Computed values

bcc V was studied in MEAM (force field), where its unit-cell volume (2 atoms) equals 27.85 Å³.
Cd3Zn3Se5Te (Cm) was studied in DFT-r2SCAN, where its cell volume equals 640.2 Å³, its number of atoms in the cell equals 24 and its volume per atom equals 26.67 Å³.
Within r2SCAN+D3(BJ)-ATM, V₅Ge (#65) is found to have a conventional cell volume of 158.2 Å³ and a number of formula units Z of 2.
Within DFT-r2SCAN, L12 Pd₃Sn is found to have a cell volume of 64.07 Å³ and a number of formula units Z of 1.
Within DFT-r2SCAN, Ba₃PtZrSe₄S₂ (#9) is found to have a unit cell volume of 1271 Å³ and a number of formula units Z of 4.
Within DFT-r2SCAN, CaRh₄In (#216) is found to have a unit cell volume of 405.4 Å³ and a number of formula units Z of 4.
Sr₂CrMoO₈ (#119) was studied in DFT-PBE (remark: doubtful), where its volume of the unit cell equals 400.3 Å³ and its number of atoms in the cell equals 24.
Within SevenNet-l3i5+D3(BJ) (machine-learned potential), Sc₃Y₂AlN₆ (#8) is found to have a unit-cell volume of 286.7 Å³ and a number of formula units Z of 2.
Within DFT-PBEsol, Ga₄N₂AsSb (#156) is found to have a conventional cell volume of 134.9 Å³, a number of formula units Z of 1 and a volume per atom of 16.86 Å³.
Within GFN1-xTB (tight binding), Ga₃Al₂P₄Bi (#160) is found to have a unit cell volume (hexagonal axes) of 736.2 Å³, a number of formula units Z of 3 and a volume per atom of 24.54 Å³.
ZrPtGe (#216) was studied in DFT-HSE06, where its cell volume V (12 atoms) equals 233.0 Å³.
GeSb2Se4 (R-3m) was studied in DFT-PBEsol, where its unit cell volume (hexagonal axes) equals 492.5 Å³ and its number of atoms in the cell equals 21.
HgCl₂ (#36) was studied in PET-OMat-S+D3(BJ) (machine-learned potential), where its volume of the unit cell equals 346.3 Å³, its number of atoms in the cell equals 12 and its volume per atom equals 28.86 Å³.
Within r2SCAN+rVV10, Sr₈Sb₅At (#82) is found to have a cell volume V (28 atoms) of 1005 Å³.
Within DFT-r2SCAN, Nb₃SiO₆F₆ (#229) is found to have a cell volume V of 455.4 Å³ and a number of atoms in the cell of 32.
Within SevenNet-l3i5 (machine-learned potential), SrCaTi2O6 (Cmmm) is found to have a unit-cell volume of 238.4 Å³, a number of formula units Z of 2 and a volume per atom of 11.92 Å³.